{"compound": "FeCo3B2", "space_group": "Fmm2", "method": "r²SCAN", "mean atomic volume [Å^3/atom]": 8.7}